Computed values

Q: What does r²SCAN give for a (103) slab of Ca3Pd2Ag (space group No. 123) (Ca3Pd2Ag-terminated, with Ca3Pd2Ag beneath)?
A: The surface energy σ is 0.72 J/m2.

Task: estimate the r²SCAN result for La3Ag2Zn (space group P4/mmm).
Answer: bulk modulus B0 53 GPa

Task: estimate the r²SCAN result for Sr2Au4ZnSi3 (space group No. 115).
Answer: bulk modulus B0 92 GPa

Q: What does r2SCAN+rVV10 give for Rb2Ca3Br8 (space group No. 12)?
A: The Bader volume averaged over Rb sites is 28.8 Å³, the Bader volume averaged over Ca sites is 13.8 Å³ and the Bader volume averaged over Br sites is 43.6 Å³.

Task: estimate the r2SCAN+rVV10 with HSE06 band edges result for α-MoB(001) on an orthorhombic GeAsSe(001) substrate (remark: this method failed a lab check: a barrier's change between two metals on one substrate).
Answer: Schottky barrier height for electrons 1.02 eV and Schottky barrier height for holes 1.26 eV

Task: estimate the HSE06 result for Al2O3 (aluminum(III) oxide) (space group No. 12).
Answer: theoretical bandgap energy 6.93 eV
Measurements on Al2O3 (C2/m) find a band gap of 7.4 eV (θ).

Q: What does r2SCAN shifted to the HSE06 gap give for KMg6(P3O10)(P2O7)2 (space group No. 11)?
A: The direct optical absorption onset E_onset at 1 μm⁻¹ is 7.95 eV, the theoretical absorption threshold measured from the band-gap energy is 0.62 eV, the direct optical absorption onset E_onset at 10 μm⁻¹ is 9.28 eV, the α_direct at λ = 589 nm is 0.00 per μm and the theoretical maximum power conversion efficiency of a 0.5 μm thick solar cell from direct absorption is 0.0 %.

Q: What does GGA-PBEsol give for Ti2NbCu (space group No. 225)?
A: The lowest optical phonon frequency at Γ (imaginary shown as negative) is 181.3 cm⁻¹, the λep is 0.469 and the conduction-electron mean free path at 300 K is 3.103 nm.

Task: estimate the r²SCAN result for Zr6Si2P (space group No. 189).
Answer: G 81.9 GPa, Young's modulus 205 GPa, Poisson's ratio σ 0.25, mass per unit volume 6.04 g/cm^3, bulk modulus 137 GPa and universal anisotropy 0.13

Q: What does PBEsol+DMFT give for MnNi2 (space group No. 12) (+2.25% uniaxial strain along [010])?
A: The largest local d moment surviving at long times in the paramagnet is 3.328 μB and the max. d-shell μ_inst is 3.538 μB.

Task: estimate the r2SCAN+D3(BJ)-ATM result for C7H3F2N (space group P21/m) (at 6 GPa).
Answer: hole effective mass mh* harmonically averaged over directions 1.997 m₀

Q: What does r²SCAN give for YSn (space group No. 11)?
A: The a-axis lattice constant is 4.495 Å, the b is 4.293 Å, the unit-cell parameter c is 6.136 Å, the mass per unit volume is 6.257 g/cm^3, the mean nearest-neighbour distance is 3.065 Å and the mean interatomic distance between tin and its 9 nearest neighbouring atoms is 3.178 Å.

Q: What does SevenNet-0 (machine-learned potential) give for CaCoNiSi2 (space group I-4)?
A: The speed of sound (shear waves, polycrystal) is 3.016 km/s and the θD^el is 406.5 K.

Task: estimate the r²SCAN result for Mn2NbS6 (space group C2/m).
Answer: ΔEf -0.88 eV/atom

Q: What does r²SCAN give for YAM (yttrium aluminium monoclinic)?
A: The rate of change of the band gap with pressure is 33.5 meV/GPa, the theoretical band gap volume deformation potential is -4.79 eV, the theoretical dE_g^dir/d ln V is -5.06 eV and the bulk modulus is 143 GPa.

Task: estimate the HSE06 result for BaCaMo2O8 (space group No. 82).
Answer: conduction-band effective mass 2.31 m₀